GeN4Si2 (R-3, No. 148) was studied in DFT-r2SCAN, where its volume of the conventional unit cell (hexagonal axes) equals 1386 Å³, its number of atoms in the cell equals 126 and its volume per atom equals 11.00 Å³. Ga4HgSb4Se (R3m, No. 160) was studied in DFT-HSE06, where its volume of the unit cell (hexagonal axes) equals 871.2 Å³ and its number of atoms in the cell equals 30.